DFT results

C2H10F10N2Np2 (C2/c) was studied in r²SCAN+rVV10, where its incompressibility equals 59 GPa.
Within r²SCAN+rVV10, Cs2AgBaBr5 (Cmc21) is found to have a m*_DOS (electrons) of 0.41 m0, a 300 K effective density of conduction-band states N_C of 6.7e+18 cm^-3, an energy offset of the second conduction band from the first of 0.49 eV, a valence-band hole effective mass of 1.9 m0, a m_dh* of 2.8 m0 and a valence-band effective DOS at 300 K of 1.2e+20 cm^-3.
Within HISS, SrPdMnSiGe (C2) (remark: doubtful) is found to have a ΔE_mix vs. I-4m2 SrPdMnGe2 and I-4m2 SrPdMnSi2 of -0.379 meV/atom.
Within r2SCAN, ScZn8 (I4/mmm) is found to have a 400–700 nm absorption cross section per volume of a sphere in water in the small-particle limit of 9.8 μm²/μm³ and a 700–1350 nm absorption cross section per volume of a sphere in water in the small-particle limit of 2.3 μm²/μm³.
Pb2AlBiO6 (Fm-3m) was studied in SOGGA, where its average volume per atom equals 12.6 Å^3/atom.
Pd2InTe (P-6m2) was studied in MACE-MPA-0 (machine-learned potential), where its frequency of the lowest Γ-point optical mode (negative values denote imaginary frequencies) equals 81.50 cm^-1.
BiInS3 (P21/m) was studied in r²SCAN+rVV10, where its elastic stiffness C46 equals -2.9 GPa.
Within r²SCAN+rVV10, Sn4H8N2S2 (C2/c) ((001) biaxial strain, ε = +1%) is found to have a distance from H to its farthest first-shell neighbor of 1.719 Å and a lattice strain perpendicular to the (001) planes of -0.446 %.
Within r²SCAN+rVV10, AsS2 (P21) (at 600 K) is found to have a frequency below which phonons contribute 50% of κ_L in 100 nm grains of 36 cm^-1 and a frequency below which phonons contribute 90% of κ_L in 100 nm grains of 67 cm^-1.
Within TM, a Ge(P) center in CsNaPH (P3m1) (16.7% Ge doping) is found to have a calculated widest band gap in the vicinity of the Fermi level of 0.296 eV and a calculated electronic gap between occupied and empty levels of 0.000 eV.
Within HSE06, Cd4SbAsBr2 (I-4) is found to have a frequency of the lowest Γ-point optical mode (negative values denote imaginary frequencies) of 23.96 cm^-1.
PS2F (Pnna) was studied in r²SCAN+rVV10, where its elastic stiffness C11 equals 146 GPa, its elastic stiffness C12 equals 0.5 GPa, its elastic stiffness C13 equals 7.0 GPa, its elastic stiffness C22 equals 23.1 GPa, its elastic stiffness C23 equals 4.4 GPa and its elastic stiffness C33 equals 19.1 GPa.